ScAl3B4O12 [#155]
functional: DFT-r2SCAN
total spin moment: 0.00 μB per formula unit

AgCePO [#166]
functional: r2SCAN+rVV10
total spin moment: 0.00 μB per formula unit

NbCaO4 [#14]
functional: DFT-HSE06
total spin moment: 0.00 μB per formula unit

VScF6 [#225]
functional: r2SCAN+U
remark: the magnetic order is undecided
total spin moment: 0.00 μB per formula unit